{"formula": "monoclinic Ca-Co-Au compound Ca2CoAu3", "sg": "C2/m, monoclinic", "xc": "GGA-PBEsol", "volume of the conventional unit cell [Å³]": 228.0, "number of atoms in the cell": 12, "volume per atom [Å³]": 19.00}
{"formula": "MgGeO3", "sg": "Cm", "xc": "GGA-PBEsol", "volume of the conventional unit cell [Å³]": 216.4, "number of atoms in the cell": 20, "volume per atom [Å³]": 10.82}
{"formula": "tetragonal scandium aluminum nitride (Sc2AlN3)", "sg": "I4/mmm, tetragonal", "xc": "vdW-DF-C09", "volume of the conventional unit cell [Å³]": 125.2, "number of formula units Z": 2}
{"formula": "fluorite-type magnesium fluoride", "sg": "Fm-3m, cubic", "xc": "r2SCAN0", "volume of the conventional unit cell [Å³]": 116.6, "number of atoms in the cell": 12}
{"formula": "MnCdAl2", "sg": "I4/mmm", "xc": "GGA-PBEsol", "remark": "not the ground state; doubtful", "volume of the conventional unit cell [Å³]": 119.8, "number of atoms in the cell": 8, "volume per atom [Å³]": 14.97}
{"formula": "orthorhombic cesium calcium selenide (Cs2CaSe2)", "sg": "Ibam, orthorhombic", "xc": "DFT-LDA", "volume of the conventional unit cell (20 atoms) [Å³]": 764.1}
{"formula": "monoclinic tin selenide (Sn5Se7)", "sg": "C2/m, monoclinic", "xc": "r2SCAN meta-GGA", "volume of the conventional unit cell [Å³]": 664.3, "number of formula units Z": 2}
{"formula": "monoclinic Ag8CaCd2Ge4MnSe8Te8", "sg": "C2, monoclinic", "xc": "r2SCAN+rVV10", "volume of the conventional unit cell (Z = 2) [Å³]": 1839}
{"formula": "monoclinic Br2HfI2", "sg": "P2/c, monoclinic", "xc": "r2SCAN+rVV10", "volume of the conventional unit cell (10 atoms) [Å³]": 364.5}
{"formula": "orthorhombic Sr-La-Pd compound Sr2LaPd", "sg": "Cmcm, orthorhombic", "xc": "r2SCAN meta-GGA", "volume of the conventional unit cell [Å³]": 606.4, "number of atoms in the cell": 16}
{"formula": "Bi2Co3O9", "sg": "I23", "xc": "r2SCAN meta-GGA", "volume of the conventional unit cell [Å³]": 647.9, "number of formula units Z": 4}
{"formula": "tetragonal lithium vanadium gold hydride (Li2V8Au3H7)", "sg": "I-4m2, tetragonal", "xc": "r2SCAN meta-GGA", "volume of the conventional unit cell (40 atoms) [Å³]": 417.2}
{"formula": "monoclinic Co-Fe compound CoFe", "sg": "C2/m, monoclinic", "xc": "GGA-PBEsol", "volume of the conventional unit cell [Å³]": 78.72, "number of atoms in the cell": 8}
{"formula": "orthorhombic BCsHgSe3", "sg": "Cmcm, orthorhombic", "xc": "HSEsol", "volume of the conventional unit cell [Å³]": 822.5, "number of formula units Z": 4}
{"formula": "Sn3Pt2S7Se3", "sg": "P3m1", "xc": "rev-vdW-DF2", "volume of the conventional unit cell (Z = 1) [Å³]": 331.3}
{"formula": "CoIr2Zn", "sg": "P4mm", "xc": "DFT-LDA", "remark": "doubtful", "volume of the conventional unit cell (4 atoms) [Å³]": 50.25}
{"formula": "KBa2PCl2", "sg": "P63mc", "xc": "r2SCAN+rVV10", "volume of the conventional unit cell [Å³]": 404.6, "number of atoms in the cell": 12}
{"formula": "Ti2C", "sg": "P42/mnm", "xc": "r2SCAN meta-GGA", "volume of the conventional unit cell (6 atoms) [Å³]": 78.84}
{"formula": "MgTl2ZnF6", "sg": "Fm-3m", "xc": "HSE06 hybrid DFT", "volume of the conventional unit cell [Å³]": 565.4, "number of atoms in the cell": 40}
{"formula": "monoclinic yttrium hafnium nitride (Y2Hf2N3)", "sg": "C2/m, monoclinic", "xc": "r2SCAN meta-GGA", "volume of the conventional unit cell (14 atoms) [Å³]": 212.0}
{"formula": "orthorhombic KMn2Sn2Te8Tl3", "sg": "P222, orthorhombic", "xc": "r2SCAN+rVV10", "volume of the conventional unit cell [Å³]": 516.2, "number of atoms in the cell": 16, "volume per atom [Å³]": 32.26}
{"formula": "orthorhombic AlCdSbSe", "sg": "Pmn21, orthorhombic", "xc": "r2SCAN+rVV10", "volume of the conventional unit cell [Å³]": 228.3, "number of atoms in the cell": 8}
{"formula": "tetragonal tantalum molybdenum antimonide (TaMo2Sb)", "sg": "P4/nmm, tetragonal", "xc": "r2SCAN meta-GGA", "volume of the conventional unit cell [Å³]": 152.6, "number of formula units Z": 2}
{"formula": "hexagonal lutetium yttrium oxide (LuYO3)", "sg": "P63/mmc, hexagonal", "xc": "r2SCAN meta-GGA", "volume of the conventional unit cell [Å³]": 146.3, "number of formula units Z": 2, "volume per atom [Å³]": 14.63}
{"formula": "monoclinic Br3Cl2Tl5", "sg": "C2/m, monoclinic", "xc": "BEEF-vdW", "volume of the conventional unit cell [Å³]": 784.6, "number of formula units Z": 2}
{"formula": "L10 CoPt", "xc": "GGA-PBEsol", "volume of the conventional unit cell [Å³]": 25.88, "number of formula units Z": 1}
{"formula": "cubic W-Ru compound WRu7", "sg": "Fm-3m, cubic", "xc": "r2SCAN meta-GGA", "volume of the conventional unit cell [Å³]": 442.6, "number of formula units Z": 4}
{"formula": "monoclinic zinc titanium oxide (Zn4TiO5)", "sg": "P21/c, monoclinic", "xc": "r2SCAN+U", "volume of the conventional unit cell (Z = 8) [Å³]": 961.6, "volume per atom [Å³]": 12.02}
{"formula": "tetragonal KN11Si6Th2", "sg": "P4bm, tetragonal", "xc": "r2SCAN meta-GGA", "volume of the conventional unit cell (40 atoms) [Å³]": 498.4}
{"formula": "cubic Mn-Zn compound MnZn", "sg": "Pm-3m, cubic", "xc": "GGA-PBEsol", "volume of the conventional unit cell [Å³]": 25.41, "number of formula units Z": 1, "volume per atom [Å³]": 12.70}
{"formula": "In3Ga4P2As5", "sg": "Cm", "xc": "r2SCAN meta-GGA", "volume of the conventional unit cell (28 atoms) [Å³]": 681.6, "volume per atom [Å³]": 24.34}
{"formula": "FeSi-type RuSi", "sg": "P213", "xc": "GGA-PBEsol", "volume of the conventional unit cell (8 atoms) [Å³]": 103.2}